| Formula | Theory | Remark | Result |
|---|---|---|---|
| junction between β-Ga1.75Al0.25O3 and β-Ga1.25Al0.75O3, strained to β-Al0.5In0.25Ga1.25O3 (−201) | a dielectric-dependent hybrid + SOC | this method failed a lab check: barrier for holes | hole barrier from the first layer into the second 0.079 eV |
| junction between Ag0.5K0.5TaO3 and PbSnO3, strained to Ag0.5K0.5TaO3 (001) | a dielectric-dependent hybrid + SOC | - | hole barrier from the first layer into the second -0.335 eV; calculated first layer's gap 3.584 eV; calculated second layer's gap 3.224 eV |
| GaAs0.125P0.625Sb0.25/Ge on Ge(110) | HSE06 + SOC | - | hole barrier from the first layer into the second -0.482 eV; calculated first layer's gap 1.551 eV; calculated second layer's gap 0.716 eV |
| junction between BiScO3 and Na0.5K0.5SbO3, strained to KTaO3 (001) | a dielectric-dependent hybrid + SOC | - | hole barrier from the first layer into the second 1.06 eV; calculated first layer's gap 3.52 eV; calculated second layer's gap 1.95 eV |
| junction between AlP0.0625As0.9375 and Ge, strained to GaAs (110) | HSE06 + SOC | - | hole barrier from the first layer into the second -1.294 eV; calculated first layer's gap 1.986 eV; calculated second layer's gap 0.711 eV |
| junction between Ca0.5Ba0.5TiO3 and SrGe0.75Hf0.25O3, strained to Ca0.5Ba0.5TiO3 (001) | a dielectric-dependent hybrid + SOC | - | hole barrier from the first layer into the second 0.257 eV; calculated first layer's gap 3.390 eV; calculated second layer's gap 4.563 eV |
| junction between In0.4375Al0.4375Ga0.125As and AlSb0.5P0.5, strained to InP (001) | HSE06 + SOC | - | hole barrier from the first layer into the second -0.097 eV; calculated first layer's gap 1.293 eV; calculated second layer's gap 1.387 eV |
| Hg0.1875Mg0.8125Te/In0.9375Ga0.0625Sb on InSb(110) | HSE06 + SOC | a layer has next to no gap | hole barrier from the first layer into the second -1.134 eV; calculated first layer's gap 1.982 eV; calculated second layer's gap 0.013 eV |